We ran HSE06 on K2BrClF2 [I4mm] and found that its cell volume V (Z = 2) is 287.7 Å³ and its volume per atom is 23.98 Å³.

When Pd2GeIn [C222] is calculated with PBEsol, the cell volume V is 135.7 Å³, the number of atoms in the cell is 8 and the volume per atom is 16.96 Å³.

We ran r2SCAN+D3(BJ) on C8H6I4 [P-1] and found that its cell volume V (Z = 1) is 303.0 Å³ and its volume per atom is 16.83 Å³.

When TiNbSi2 [Immm] is calculated with PBE, the cell volume V (8 atoms) is 122.3 Å³.

We ran PBE on Mg2HfGeO6 [R3] and found that its cell volume V (hexagonal axes, 30 atoms) is 332.2 Å³.

We ran LDA on VMn7N2 [P4/mmm] (remark: doubtful) and found that its cell volume V is 98.90 Å³, its number of atoms in the cell is 10 and its volume per atom is 9.890 Å³.

We ran SevenNet-l3i5+D3(BJ) (machine-learned potential) on LaFCl2 [P63/mmc] and found that its cell volume V (Z = 2) is 190.9 Å³.

We ran r2SCANh on Er3Al5O12 garnet and found that its cell volume V (Z = 8) is 1688 Å³.

We ran LDA on Hf2SnS3Se3 [R3] and found that its cell volume V (hexagonal axes) is 615.8 Å³ and its number of formula units Z is 3.

We ran PBEsol on cubic SrRuO3 [Pm-3m] (remark: doubtful) and found that its cell volume V is 59.87 Å³ and its number of formula units Z is 1.

We ran LDA on Cs4Mg2Pb2As3P [Fmm2] and found that its cell volume V is 1539 Å³, its number of atoms in the cell is 48 and its volume per atom is 32.07 Å³.

We ran r2SCAN on PrCo4B [P6/mmm] and found that its cell volume V is 154.9 Å³ and its number of formula units Z is 2.

When ReSeTe [P-1] is calculated with HSE06+D3, the cell volume V is 278.0 Å³ and the number of atoms in the cell is 12.

We ran HSE06 on V2Ni [P-3m1] and found that its cell volume V (Z = 2) is 72.50 Å³.

We ran HSE06 on Rb5AgO2S [P4/mmm] and found that its cell volume V is 289.2 Å³ and its number of formula units Z is 1.

We ran r2SCAN+SOC on Ti2TaC3 [Immm] and found that its cell volume V is 125.7 Å³, its number of atoms in the cell is 12 and its volume per atom is 10.47 Å³.

When KBiS2 [C2/c] is calculated with r2SCAN+rVV10, the cell volume V is 462.9 Å³, the number of formula units Z is 4 and the volume per atom is 28.93 Å³.

When marcasite LiO2 [Pnnm] is calculated with r2SCAN+rVV10, the cell volume V (Z = 2) is 52.56 Å³.

When UAl2Ge [P4/mmm] is calculated with r2SCAN, the cell volume V (4 atoms) is 76.76 Å³.

We ran r2SCAN+rVV10 on In2V2Te5 [R-3m] and found that its cell volume V (hexagonal axes, Z = 3) is 824.9 Å³.

When ThSi2-type USi2 is calculated with r2SCAN, the cell volume V is 210.4 Å³ and the number of atoms in the cell is 12.

When LaH2F [P6/mmm] is calculated with WC, the cell volume V is 68.55 Å³ and the number of atoms in the cell is 4.

When BaSrCu2S2F2 [P4mm] is calculated with SevenNet-0 (machine-learned potential), the cell volume V (8 atoms) is 146.4 Å³.

We ran optB88-vdW on NbAs [I41md] and found that its cell volume V (8 atoms) is 144.3 Å³ and its volume per atom is 18.03 Å³.

We ran PBEsol on Ti2Pd2AlSb [I-42d] and found that its cell volume V is 439.6 Å³, its number of atoms in the cell is 24 and its volume per atom is 18.32 Å³.

When La2O3 [R-3c] is calculated with revTPSS, the cell volume V (hexagonal axes, Z = 6) is 526.0 Å³ and the volume per atom is 17.53 Å³.

We ran rev-vdW-DF2 on InTaSe4 [P-6m2] and found that its cell volume V is 142.7 Å³ and its number of formula units Z is 1.

When Sn3(SO4)2(SeO4)4 [P-1] is calculated with r2SCAN+rVV10, the cell volume V is 445.2 Å³ and the number of formula units Z is 1.

When ScAuIn [P-62m] is calculated with BLYP, the cell volume V (9 atoms) is 198.8 Å³.

When CdPb2SeTe2 [I-4m2] is calculated with LDA, the cell volume V is 458.4 Å³ and the number of atoms in the cell is 12.

When TaNi6Cd [P4/mmm] is calculated with PET-OMat-S (machine-learned potential), the cell volume V is 100.7 Å³ and the number of formula units Z is 1.

We ran PET-OMAD-S (machine-learned potential) on PtPbSeTe [P4/mmm] and found that its cell volume V (Z = 1) is 95.51 Å³.